Within r2SCAN, the 193Ir Mössbauer spectrum of MgIr6P4 [P-6m2] is found to have a mean IS (vs. metallic Ir) of -1.17 mm/s. The 193Ir Mössbauer spectrum of Co3Ni2Ir6 [P-1] was studied in r2SCAN, where its mean IS (vs. metallic Ir) equals 0.59 mm/s. The 193Ir Mössbauer spectrum of V2Rh3Ir3 [Pmmm] was studied in r2SCAN, where its mean IS (vs. metallic Ir) equals 0.98 mm/s. Within r2SCAN+rVV10, recoil-free γ-ray resonance absorption by iridium-193 in ordered Ba₀.₅Sr₁.₅Ir [C2/m, #12] is found to have a mean IS (vs. metallic Ir) of 2.41 mm/s. Recoil-free γ-ray resonance absorption by iridium-193 in FeRhIr₄ [Pmmm, #47] was studied in r2SCAN, where its mean IS (vs. metallic Ir) equals 0.39 mm/s. Within r2SCAN, recoil-free γ-ray resonance absorption by iridium-193 in V₂CoIr₉ [P4/mmm, #123] is found to have a mean IS (vs. metallic Ir) of 0.61 mm/s. Within r2SCAN, recoil-free γ-ray resonance absorption by iridium-193 in Y₂RhIr₃Ga₄ [P4̄m2, #115] is found to have a mean IS (vs. metallic Ir) of 0.76 mm/s.